Within r2SCAN meta-GGA, hexagonal zirconium titanium cobalt arsenide Zr3Ti3CoAs2 (space group P-62m, hexagonal) is found to have an interband part of Im ε(ω) at a photon energy of 3 eV of 20 and an interband part of Im ε(ω) at a photon energy of 5 eV of 9.4.

Within r2SCAN meta-GGA, fcc Pr (space group Fm-3m) is found to have an interband part of Im ε(ω) at a photon energy of 0.5 eV of 38, an interband part of Im ε(ω) at a photon energy of 0.75 eV of 51, an interband part of Im ε(ω) at a photon energy of 1 eV of 53, an interband part of Im ε(ω) at a photon energy of 1.25 eV of 44, an interband part of Im ε(ω) at a photon energy of 1.5 eV of 27 and an interband part of Im ε(ω) at a photon energy of 2 eV of 16.

monoclinic silver niobium telluride AgNbTe2 (space group Cm, monoclinic) was studied in r2SCAN+rVV10, where its interband part of Im ε(ω) at a photon energy of 3 eV equals 13 and its interband part of Im ε(ω) at a photon energy of 5 eV equals 11.

Within r2SCAN meta-GGA, tetragonal intermetallic YZr8 (space group I4/mmm, tetragonal) is found to have an interband part of Im ε(ω) at a photon energy of 0.5 eV of 61, an interband part of Im ε(ω) at a photon energy of 0.75 eV of 39, an interband part of Im ε(ω) at a photon energy of 1 eV of 33, an interband part of Im ε(ω) at a photon energy of 1.25 eV of 30, an interband part of Im ε(ω) at a photon energy of 1.5 eV of 24 and an interband part of Im ε(ω) at a photon energy of 2 eV of 17.